* CdZn4Si2O8(O2) (C2221): r2SCAN meta-GGA magnetic moment 0.00 μB per atom
* Na3Pu2TaN6 (C2/m): r2SCAN meta-GGA magnetic moment 0.50 μB per atom
* K3CeBi2Te6 (C2/m): r2SCAN+rVV10 magnetic moment 0.08 μB per atom
* NiGaO3 (P63/mmc), -0.5% biaxial strain in the (11-20) plane: rev-vdW-DF2 magnetic moment 0.20 μB per atom
* MgPt (P213): r2SCAN meta-GGA magnetic moment 0.00 μB per atom
* TlPuSe2 (R-3m): r2SCAN+rVV10 magnetic moment 0.00 μB per atom
* GdAu6Si2 (P4/mmm): PBEsol+SOC magnetic moment 0.77 μB per atom
* BiScTe3 (R3m): HSE06+D3 magnetic moment 0.00 μB per atom
* HfZr5Pd6 (C2/m): r2SCAN meta-GGA magnetic moment 0.04 μB per atom
* GdBiO4 (C2/c): r2SCAN meta-GGA magnetic moment 0.00 μB per atom
* NaReO2F2 (Cmcm): r2SCAN meta-GGA magnetic moment 0.00 μB per atom
* hexagonal Mn5Si3 (P63/mcm): revPBE magnetic moment 1.50 μB per atom
* RbZn2NpCl8 (R-3): r2SCAN+U magnetic moment 0.33 μB per atom
* Zr2RuGe2 (C2/m): r2SCAN meta-GGA magnetic moment 0.00 μB per atom
* TlCuFeF6 (C2): r2SCAN+U magnetic moment 0.00 μB per atom
* In4SCl3 (Pm-3m): r2SCAN+rVV10 magnetic moment 0.00 μB per atom